Simulation summary

Within BLYP, Fe1 Ga1 Mn1 Pt1 [F-43m] is found to have a volume of the conventional unit cell (16 atoms) of 225.8 Å³.
Within PBE0, VCo3 [P63/mmc] is found to have a volume of the conventional unit cell of 301.2 Å³ and a number of formula units Z of 6.
Cd1 Na2 S2 [I4_1/acd] was studied in r2SCAN, where its volume of the conventional unit cell (40 atoms) equals 916.0 Å³ and its volume per atom equals 22.90 Å³.
Ca5 Zn3 [P4/mmm] was studied in r2SCAN, where its volume of the conventional unit cell (8 atoms) equals 230.2 Å³.
Within PBE+U, Cl1 Mn1 O3 Sr2 [P4/nmm] is found to have a volume of the conventional unit cell (Z = 2) of 230.0 Å³ and a volume per atom of 16.43 Å³.
Within PBEsol, W2VSi2Ge [Cmmm] is found to have a volume of the conventional unit cell (Z = 2) of 169.6 Å³.
Within r2SCAN, Rh1 Y3 Zn2 [Cmmm] is found to have a volume of the conventional unit cell (Z = 4) of 519.4 Å³.
Within PBEsol, Ag1 Co2 Sb4 [C2/m] is found to have a volume of the conventional unit cell (Z = 2) of 274.5 Å³.
Within OFR2, Nb2Mn3Si [R-3m] is found to have a volume of the conventional unit cell (hexagonal axes, 18 atoms) of 235.9 Å³.
Within PET-OMat-S (machine-learned potential), Hg1 Se2 Zn1 [R3m] is found to have a volume of the conventional unit cell (hexagonal axes) of 325.0 Å³, a number of formula units Z of 3 and a volume per atom of 27.08 Å³.
Within r²SCAN+rVV10, Ca2 O1 S1 [P4/mmm] is found to have a volume of the conventional unit cell of 75.39 Å³, a number of formula units Z of 1 and a volume per atom of 18.85 Å³.
Hf1 Te1 [P-6m2] was studied in optB88-vdW, where its volume of the conventional unit cell (2 atoms) equals 48.15 Å³.